When Al$_{3}$GaO$_{6}$ [R$\bar{3}$, No. 148] is calculated with MACE-MPA-0 (machine-learned potential), the cell volume V (hexagonal axes) is 285.9 Å³ and the number of formula units Z is 3.
We ran DFT (PBE) on ordered Si$_{0.5}$Ge$_{0.5}$ [P$\bar{6}$m2, No. 187] and found that its cell volume V is 263.3 Å³, its number of atoms in the cell is 12 and its volume per atom is 21.94 Å³.